First-principles data

K3GaSb2 (Ibam, orthorhombic) / r2SCAN+rVV10 shifted to the HSE06 gap / theoretical E_onset − E_g: 0.17 eV / photon energy at which the direct absorption coefficient reaches 10 μm⁻¹: 1.56 eV / linear absorption coefficient (direct transitions, 589 nm): 15 per μm / photovoltaic efficiency limit of a 0.5 μm film from direct optical transitions: 28.8 %
Cs2RbAg3P2 (R-3m) / r2SCAN+rVV10 shifted to the HSE06 gap / theoretical E_onset − E_g: 0.19 eV / photon energy at which the direct absorption coefficient reaches 10 μm⁻¹: 2.58 eV / linear absorption coefficient (direct transitions, 589 nm): 0.00 per μm / photovoltaic efficiency limit of a 0.5 μm film from direct optical transitions: 15.5 %
La2CuCoO6 (P21/c) / r2SCAN+U shifted to the HSE06 gap / theoretical E_onset − E_g: 0.55 eV / photon energy at which the direct absorption coefficient reaches 10 μm⁻¹: 2.17 eV / linear absorption coefficient (direct transitions, 589 nm): 0.69 per μm / photovoltaic efficiency limit of a 0.5 μm film from direct optical transitions: 14.1 %
CaIn2Te4 (I4/m, tetragonal) / r2SCAN+rVV10 shifted to the HSE06 gap / theoretical E_onset − E_g: 0.92 eV / photon energy at which the direct absorption coefficient reaches 10 μm⁻¹: 2.69 eV / linear absorption coefficient (direct transitions, 589 nm): 0.00 per μm / photovoltaic efficiency limit of a 0.5 μm film from direct optical transitions: 6.7 %
tetradymite Bi2Te2S / r2SCAN+rVV10 shifted to the HSE06 gap / theoretical E_onset − E_g: 0.42 eV / photon energy at which the direct absorption coefficient reaches 10 μm⁻¹: 1.66 eV / linear absorption coefficient (direct transitions, 589 nm): 32 per μm / photovoltaic efficiency limit of a 0.5 μm film from direct optical transitions: 19.7 %
Ni5Sb(PO4)6 (R3, rhombohedral) / r2SCAN+U shifted to the HSE06 gap / theoretical E_onset − E_g: 0.11 eV / photon energy at which the direct absorption coefficient reaches 10 μm⁻¹: 1.09 eV / linear absorption coefficient (direct transitions, 589 nm): 12 per μm / photovoltaic efficiency limit of a 0.5 μm film from direct optical transitions: 27.1 %
Rb3Bi2PuTe6 (C2/m, monoclinic) / r2SCAN+rVV10 shifted to the HSE06 gap / theoretical E_onset − E_g: 0.58 eV / photon energy at which the direct absorption coefficient reaches 10 μm⁻¹: 3.21 eV / linear absorption coefficient (direct transitions, 589 nm): 0.00 per μm / photovoltaic efficiency limit of a 0.5 μm film from direct optical transitions: 7.1 %
BaPuS3 (Pnma, orthorhombic) / r2SCAN+rVV10 shifted to the HSE06 gap / theoretical E_onset − E_g: 0.28 eV / photon energy at which the direct absorption coefficient reaches 10 μm⁻¹: 2.09 eV / linear absorption coefficient (direct transitions, 589 nm): 12 per μm / photovoltaic efficiency limit of a 0.5 μm film from direct optical transitions: 22.3 %
TlTbS2 (R-3m, rhombohedral) / r2SCAN+rVV10 shifted to the HSE06 gap (remark: 4f levels left out) / theoretical E_onset − E_g: 1.09 eV / photon energy at which the direct absorption coefficient reaches 10 μm⁻¹: 3.73 eV / linear absorption coefficient (direct transitions, 589 nm): 0.00 per μm / photovoltaic efficiency limit of a 0.5 μm film from direct optical transitions: 1.7 %
Rb2Li2PuO6 (R-3m, rhombohedral) / r2SCAN shifted to the HSE06 gap / theoretical E_onset − E_g: 0.07 eV / photon energy at which the direct absorption coefficient reaches 10 μm⁻¹: 3.65 eV / linear absorption coefficient (direct transitions, 589 nm): 0.00 per μm / photovoltaic efficiency limit of a 0.5 μm film from direct optical transitions: 8.5 %
CdBeSe2 (Cm, monoclinic) / r2SCAN shifted to the HSE06 gap / theoretical E_onset − E_g: 0.17 eV / photon energy at which the direct absorption coefficient reaches 10 μm⁻¹: 3.58 eV / linear absorption coefficient (direct transitions, 589 nm): 0.00 per μm / photovoltaic efficiency limit of a 0.5 μm film from direct optical transitions: 10.0 %
Na5CuAs2 (P63/mmc, hexagonal) / r2SCAN shifted to the HSE06 gap / theoretical E_onset − E_g: 0.66 eV / photon energy at which the direct absorption coefficient reaches 10 μm⁻¹: 2.19 eV / linear absorption coefficient (direct transitions, 589 nm): 7.9 per μm / photovoltaic efficiency limit of a 0.5 μm film from direct optical transitions: 17.3 %
C19H16F4O (P-1, triclinic) / r2SCAN+rVV10 shifted to the HSE06 gap / theoretical E_onset − E_g: 0.10 eV / photon energy at which the direct absorption coefficient reaches 10 μm⁻¹: 3.57 eV / linear absorption coefficient (direct transitions, 589 nm): 0.00 per μm / photovoltaic efficiency limit of a 0.5 μm film from direct optical transitions: 1.0 %
Li2CrPoO6 (R3, rhombohedral) / r2SCAN shifted to the HSE06 gap / theoretical E_onset − E_g: 0.14 eV / photon energy at which the direct absorption coefficient reaches 10 μm⁻¹: 2.59 eV / linear absorption coefficient (direct transitions, 589 nm): 0.00 per μm / photovoltaic efficiency limit of a 0.5 μm film from direct optical transitions: 10.3 %
AlNb4Te8 (R3m) / r2SCAN+rVV10 shifted to the HSE06 gap / theoretical E_onset − E_g: 0.21 eV / photon energy at which the direct absorption coefficient reaches 10 μm⁻¹: 1.02 eV / linear absorption coefficient (direct transitions, 589 nm): 20 per μm / photovoltaic efficiency limit of a 0.5 μm film from direct optical transitions: 21.0 %
PaTaVO6 (P-31c) / r2SCAN+U shifted to the HSE06 gap / theoretical E_onset − E_g: 0.03 eV / photon energy at which the direct absorption coefficient reaches 10 μm⁻¹: 2.87 eV / linear absorption coefficient (direct transitions, 589 nm): 0.00 per μm / photovoltaic efficiency limit of a 0.5 μm film from direct optical transitions: 10.6 %
CaGeTe2 (Pm, monoclinic) / r2SCAN+rVV10 shifted to the HSE06 gap / theoretical E_onset − E_g: 0.07 eV / photon energy at which the direct absorption coefficient reaches 10 μm⁻¹: 1.52 eV / linear absorption coefficient (direct transitions, 589 nm): 33 per μm / photovoltaic efficiency limit of a 0.5 μm film from direct optical transitions: 31.4 %
CsUBS4 (P21/m, monoclinic) / r2SCAN shifted to the HSE06 gap / theoretical E_onset − E_g: 0.02 eV / photon energy at which the direct absorption coefficient reaches 10 μm⁻¹: 3.38 eV / linear absorption coefficient (direct transitions, 589 nm): 0.00 per μm / photovoltaic efficiency limit of a 0.5 μm film from direct optical transitions: 18.4 %
CoFeRhO4 (P4122) / r2SCAN+U shifted to the HSE06 gap / theoretical E_onset − E_g: 0.13 eV / photon energy at which the direct absorption coefficient reaches 10 μm⁻¹: 3.12 eV / linear absorption coefficient (direct transitions, 589 nm): 0.00 per μm / photovoltaic efficiency limit of a 0.5 μm film from direct optical transitions: 8.8 %
Tl3Ho2ScSe6 (C2/m) / r2SCAN+rVV10 shifted to the HSE06 gap (remark: 4f levels left out) / theoretical E_onset − E_g: 1.11 eV / photon energy at which the direct absorption coefficient reaches 10 μm⁻¹: 3.18 eV / linear absorption coefficient (direct transitions, 589 nm): 0.067 per μm / photovoltaic efficiency limit of a 0.5 μm film from direct optical transitions: 7.5 %
Tl3Pb2NbS6 (C2/m, monoclinic) / r2SCAN+rVV10 shifted to the HSE06 gap / theoretical E_onset − E_g: 0.19 eV / photon energy at which the direct absorption coefficient reaches 10 μm⁻¹: 1.67 eV / linear absorption coefficient (direct transitions, 589 nm): 43 per μm / photovoltaic efficiency limit of a 0.5 μm film from direct optical transitions: 28.5 %
CaCdSbI (R-3m, rhombohedral) / r2SCAN+rVV10 shifted to the HSE06 gap / theoretical E_onset − E_g: 0.53 eV / photon energy at which the direct absorption coefficient reaches 10 μm⁻¹: 2.55 eV / linear absorption coefficient (direct transitions, 589 nm): 4.9 per μm / photovoltaic efficiency limit of a 0.5 μm film from direct optical transitions: 16.8 %
BaZnP14 (Pnma, orthorhombic) / r2SCAN shifted to the HSE06 gap / theoretical E_onset − E_g: 0.14 eV / photon energy at which the direct absorption coefficient reaches 10 μm⁻¹: 2.50 eV / linear absorption coefficient (direct transitions, 589 nm): 1.9 per μm / photovoltaic efficiency limit of a 0.5 μm film from direct optical transitions: 21.1 %
Cs2VW3O12 (R-3m) / r2SCAN+U shifted to the HSE06 gap / theoretical E_onset − E_g: 0.26 eV / photon energy at which the direct absorption coefficient reaches 10 μm⁻¹: 4.25 eV / linear absorption coefficient (direct transitions, 589 nm): 0.00 per μm / photovoltaic efficiency limit of a 0.5 μm film from direct optical transitions: 7.2 %
Ge3TeSe2 (Cmc21, orthorhombic) / r2SCAN+rVV10 shifted to the HSE06 gap / theoretical E_onset − E_g: 1.07 eV / photon energy at which the direct absorption coefficient reaches 10 μm⁻¹: 1.96 eV / photovoltaic efficiency limit of a 0.5 μm film from direct optical transitions: 9.8 %
Tl3PmSm2S6 (C2/m, monoclinic) / r2SCAN+rVV10 shifted to the HSE06 gap (remark: 4f levels left out) / theoretical E_onset − E_g: 0.83 eV / photon energy at which the direct absorption coefficient reaches 10 μm⁻¹: 3.76 eV / linear absorption coefficient (direct transitions, 589 nm): 0.00 per μm / photovoltaic efficiency limit of a 0.5 μm film from direct optical transitions: 3.1 %
Sb3O(PO4)3 (P21/m, monoclinic) / r2SCAN shifted to the HSE06 gap / theoretical E_onset − E_g: 0.00 eV / photon energy at which the direct absorption coefficient reaches 10 μm⁻¹: 4.09 eV / linear absorption coefficient (direct transitions, 589 nm): 0.00 per μm / photovoltaic efficiency limit of a 0.5 μm film from direct optical transitions: 12.6 %
CsCuIrBr6 (C2, monoclinic) / r2SCAN+rVV10 shifted to the HSE06 gap / theoretical E_onset − E_g: 0.06 eV / photon energy at which the direct absorption coefficient reaches 10 μm⁻¹: 1.61 eV / linear absorption coefficient (direct transitions, 589 nm): 11 per μm / photovoltaic efficiency limit of a 0.5 μm film from direct optical transitions: 27.2 %
TlZnInS3 (P21/m, monoclinic) / r2SCAN+rVV10 shifted to the HSE06 gap / theoretical E_onset − E_g: 0.49 eV / photon energy at which the direct absorption coefficient reaches 10 μm⁻¹: 3.14 eV / linear absorption coefficient (direct transitions, 589 nm): 0.00 per μm / photovoltaic efficiency limit of a 0.5 μm film from direct optical transitions: 7.7 %
TlRe3Se4Cl2 (P-1) / r2SCAN+rVV10 shifted to the HSE06 gap / theoretical E_onset − E_g: 0.19 eV / photon energy at which the direct absorption coefficient reaches 10 μm⁻¹: 2.84 eV / linear absorption coefficient (direct transitions, 589 nm): 0.00 per μm / photovoltaic efficiency limit of a 0.5 μm film from direct optical transitions: 13.3 %
Tl2PdI2Cl2 (Pmm2, orthorhombic) / r2SCAN+rVV10 shifted to the HSE06 gap / theoretical E_onset − E_g: 0.82 eV / photon energy at which the direct absorption coefficient reaches 10 μm⁻¹: 2.95 eV / linear absorption coefficient (direct transitions, 589 nm): 0.42 per μm / photovoltaic efficiency limit of a 0.5 μm film from direct optical transitions: 11.6 %
Cs2KBi (P63/mmc) / r2SCAN+rVV10 shifted to the HSE06 gap / theoretical E_onset − E_g: 0.39 eV / photon energy at which the direct absorption coefficient reaches 10 μm⁻¹: 1.64 eV / linear absorption coefficient (direct transitions, 589 nm): 16 per μm / photovoltaic efficiency limit of a 0.5 μm film from direct optical transitions: 11.4 %